DFT results

When SrCaMgAs2 (Cmc21) is calculated with r2SCAN+rVV10, the Mg rms displacement from equilibrium along a, ⟨u_a²⟩^(1/2), at 298 K is 0.090 Å, the root-mean-square displacement of magnesium atoms along b at 298 K is 0.098 Å, the u_rms of Mg along c at 298 K is 0.112 Å, the As rms displacement from equilibrium along a, ⟨u_a²⟩^(1/2), at 298 K is 0.083 Å, the root-mean-square displacement of arsenic atoms along b at 298 K is 0.091 Å and the u_rms of As along c at 298 K is 0.110 Å.

We ran r2SCAN+U on K2Ni3F8 (C2/m) and found that its K rms displacement from equilibrium along a, ⟨u_a²⟩^(1/2), at 298 K is 0.112 Å, its root-mean-square displacement of potassium atoms along b at 298 K is 0.135 Å, its u_rms of K along c at 298 K is 0.131 Å, its Ni rms displacement from equilibrium along a, ⟨u_a²⟩^(1/2), at 298 K is 0.104 Å, its root-mean-square displacement of nickel atoms along b at 298 K is 0.095 Å and its u_rms of Ni along c at 298 K is 0.091 Å.

When Ag₂BeSe₄Sn (I4̄2m) is calculated with r2SCAN+rVV10, the u_rms of Se along c at 298 K is 0.121 Å and the rms thermal displacement of Se atoms normal to the c axis at 298 K is 0.129 Å.

When ScCrO₃ (scandium chromite) (Pnma) is calculated with r2SCAN+U, the Sc rms displacement from equilibrium along a, ⟨u_a²⟩^(1/2), at 298 K is 0.059 Å, the root-mean-square displacement of scandium atoms along b at 298 K is 0.078 Å, the u_rms of Sc along c at 298 K is 0.067 Å, the Cr rms displacement from equilibrium along a, ⟨u_a²⟩^(1/2), at 298 K is 0.051 Å, the root-mean-square displacement of chromium atoms along b at 298 K is 0.055 Å and the u_rms of Cr along c at 298 K is 0.054 Å.

When As₄Ba₃In₂ (C2/m) is calculated with r2SCAN+rVV10, the Ba rms displacement from equilibrium along a, ⟨u_a²⟩^(1/2), at 298 K is 0.127 Å, the root-mean-square displacement of barium atoms along b at 298 K is 0.118 Å, the u_rms of Ba along c at 298 K is 0.145 Å, the In rms displacement from equilibrium along a, ⟨u_a²⟩^(1/2), at 298 K is 0.122 Å and the root-mean-square displacement of indium atoms along b at 298 K is 0.109 Å.

We ran r2SCAN on YZrO3 (C2) and found that its Y rms displacement from equilibrium along a, ⟨u_a²⟩^(1/2), at 298 K is 0.061 Å, its root-mean-square displacement of yttrium atoms along b at 298 K is 0.063 Å, its u_rms of Y along c at 298 K is 0.061 Å, its Zr rms displacement from equilibrium along a, ⟨u_a²⟩^(1/2), at 298 K is 0.060 Å, its root-mean-square displacement of zirconium atoms along b at 298 K is 0.061 Å and its u_rms of Zr along c at 298 K is 0.070 Å.

We ran r2SCAN+rVV10 on K₂MoO₂S₂ (potassium dioxodithiomolybdate) (C2/c) and found that its O rms displacement from equilibrium along a, ⟨u_a²⟩^(1/2), at 298 K is 0.158 Å, its root-mean-square displacement of oxygen atoms along b at 298 K is 0.149 Å, its u_rms of O along c at 298 K is 0.155 Å, its S rms displacement from equilibrium along a, ⟨u_a²⟩^(1/2), at 298 K is 0.173 Å, its root-mean-square displacement of sulfur atoms along b at 298 K is 0.140 Å and its u_rms of S along c at 298 K is 0.146 Å.

When (VO)₂F₄·3H₂O (C2/c) is calculated with r2SCAN+U+rVV10, the H rms displacement from equilibrium along a, ⟨u_a²⟩^(1/2), at 298 K is 0.182 Å, the root-mean-square displacement of hydrogen atoms along b at 298 K is 0.171 Å, the u_rms of H along c at 298 K is 0.180 Å, the F rms displacement from equilibrium along a, ⟨u_a²⟩^(1/2), at 298 K is 0.127 Å, the root-mean-square displacement of fluorine atoms along b at 298 K is 0.111 Å and the u_rms of F along c at 298 K is 0.114 Å.

When Mg₂N₈Si₅ (Cc) is calculated with r2SCAN, the N rms displacement from equilibrium along a, ⟨u_a²⟩^(1/2), at 298 K is 0.068 Å, the root-mean-square displacement of nitrogen atoms along b at 298 K is 0.066 Å and the u_rms of N along c at 298 K is 0.065 Å.

When CaO₃Pt (Pnma) is calculated with r2SCAN, the Ca rms displacement from equilibrium along a, ⟨u_a²⟩^(1/2), at 298 K is 0.071 Å, the root-mean-square displacement of calcium atoms along b at 298 K is 0.082 Å, the u_rms of Ca along c at 298 K is 0.077 Å, the Pt rms displacement from equilibrium along a, ⟨u_a²⟩^(1/2), at 298 K is 0.049 Å, the root-mean-square displacement of platinum atoms along b at 298 K is 0.051 Å and the u_rms of Pt along c at 298 K is 0.053 Å.

We ran r2SCAN on BCuSe₂ (Pna2₁) and found that its Cu rms displacement from equilibrium along a, ⟨u_a²⟩^(1/2), at 298 K is 0.105 Å, its root-mean-square displacement of copper atoms along b at 298 K is 0.105 Å, its u_rms of Cu along c at 298 K is 0.095 Å, its B rms displacement from equilibrium along a, ⟨u_a²⟩^(1/2), at 298 K is 0.082 Å, its root-mean-square displacement of boron atoms along b at 298 K is 0.081 Å and its u_rms of B along c at 298 K is 0.081 Å.

When Tl₂BeF₄ (thallium tetrafluoroberyllate) (Pnma) is calculated with r2SCAN, the F rms displacement from equilibrium along a, ⟨u_a²⟩^(1/2), at 298 K is 0.200 Å, the root-mean-square displacement of fluorine atoms along b at 298 K is 0.205 Å and the u_rms of F along c at 298 K is 0.220 Å.

We ran r2SCAN on Cl₂Cu₂O₅Te₂ (P4̄) and found that its u_rms of O along c at 298 K is 0.095 Å and its rms thermal displacement of O atoms normal to the c axis at 298 K is 0.133 Å.

When F₆PdSn (P3̄1c) is calculated with r2SCAN, the u_rms of Pd along c at 298 K is 0.086 Å, the rms thermal displacement of Pd atoms normal to the c axis at 298 K is 0.092 Å, the u_rms of Sn along c at 298 K is 0.080 Å, the rms thermal displacement of Sn atoms normal to the c axis at 298 K is 0.087 Å, the u_rms of F along c at 298 K is 0.127 Å and the rms thermal displacement of F atoms normal to the c axis at 298 K is 0.119 Å.

We ran r2SCAN on KNaV2O6 (C2/c) and found that its V rms displacement from equilibrium along a, ⟨u_a²⟩^(1/2), at 298 K is 0.101 Å, its u_rms of V along c at 298 K is 0.087 Å, its O rms displacement from equilibrium along a, ⟨u_a²⟩^(1/2), at 298 K is 0.134 Å, its root-mean-square displacement of oxygen atoms along b at 298 K is 0.145 Å and its u_rms of O along c at 298 K is 0.123 Å.

We ran r2SCAN on Al₃CrS₆ (R3) and found that its u_rms of Al along c at 298 K is 0.086 Å, its rms thermal displacement of Al atoms normal to the c axis at 298 K is 0.082 Å, its u_rms of Cr along c at 298 K is 0.079 Å, its rms thermal displacement of Cr atoms normal to the c axis at 298 K is 0.068 Å, its u_rms of S along c at 298 K is 0.082 Å and its rms thermal displacement of S atoms normal to the c axis at 298 K is 0.074 Å.